Simulation summary

* amorphous hafnium silicon barium titanium oxide (Si/(Hf+Si+Ba+Ti) = 0.24, Ba/(Hf+Si+Ba+Ti) = 0.15, Ti/(Hf+Si+Ba+Ti) = 0.11): r2SCAN+rVV10 (remark: a learned potential made the glass; this method failed its lab check; its conductivities tend to be low) kAF (T = 300 K) 0.603 W/(m·K), thermal diffusivity at 300 K 0.281 mm²/s
* Y8InS4 (No. 87): r2SCAN+rVV10 Y 4d PDOS at EF (states/eV/Y atom) 0.61, In 5s PDOS at EF (states/eV/In atom) 0.015, In 5p PDOS at EF (states/eV/In atom) 0.18, S 3p PDOS at EF (states/eV/S atom) 0.052
* LiCa2RuO6 (I4/m), -0.8% uniaxial strain along [110]: r2SCAN+D3(BJ)-ATM computed Eg 0.0 eV
* C10H10N4NiS4 (No. 15): DFT-HSE06 computed Eg 1.8 eV
* Sc2Cu2In (P4/mbm): DFT-r2SCAN absorptive part of the interband relative permittivity at 0.5 eV 37, absorptive part of the interband relative permittivity at 0.75 eV 35, absorptive part of the interband relative permittivity at 1 eV 35, absorptive part of the interband relative permittivity at 1.25 eV 24, absorptive part of the interband relative permittivity at 1.5 eV 16, absorptive part of the interband relative permittivity at 2 eV 15
* Mg3Nb2O8 (No. 64), nitrogen-for-oxygen substitution, site 8f at 0 0.0 0.24, in the growth that favours it most: r2SCAN with HSE06 band edges formation energy in the +1 charge state with the Fermi level at the valence band maximum 1.62 eV, formation energy in the 0 charge state with the Fermi level at the valence band maximum 2.94 eV, formation energy in the -1 charge state with the Fermi level at the valence band maximum 5.25 eV
* TaOsSb (No. 216): DFT-HSE06 computed Eg 1.2 eV
* MgHgSn2As4 (I-4): r2SCAN+rVV10 Pugh's ratio B/G 2.30, longitudinal speed of sound 3.95 km/s, sound velocity vT (shear mode) 2.07 km/s, average sound velocity 2.32 km/s, TD 228 K, κL,min 0.49 W/(m·K)